{"formula": "Zr4C3P", "sg": "P63/mmc", "xc": "DFT-r2SCAN", "average net Bader charge per Zr atom [e]": 1.93, "average net Bader charge per C atom [e]": -2.07, "average net Bader charge per P atom [e]": -1.52}
{"formula": "vacancy-ordered double perovskite Rb2PtCl6", "xc": "DFT-PBEsol", "theoretical largest gap near EF [eV]": 1.795, "theoretical ε(lowest unoccupied) − ε(highest occupied) [eV]": 1.795}